Computed values

Formula; Symmetry; Functional; Density [g/cm³]; Mean distance to the nearest neighbour [Å]; Lattice constant a [Å]; Lattice constant c [Å]; Mean distance from the Hf site to its 3 nearest neighbours [Å]
rhombohedral HfSi3CGe3; R3m, #160; r2SCAN; 5.200; 2.235; 3.825; 37.26; 2.245